DFT results

We ran rMS-RPBEl on ZrTe (space group P-6m2) and found that its conventional cell volume (2 atoms) is 47.74 Å³.

When Sr3RuO6 (space group R-3, rhombohedral) is calculated with r2SCAN+U, the conventional cell volume (hexagonal axes) is 947.4 Å³ and the number of atoms in the cell is 60.

When WNbMo2 (space group Fm-3m, cubic) is calculated with GGA-PBE, the conventional cell volume (16 atoms) is 261.5 Å³.

When Zr2TcH6 (space group I4/mmm, tetragonal) is calculated with r²SCAN, the conventional cell volume is 148.1 Å³, the number of formula units Z is 2 and the volume per atom is 8.230 Å³.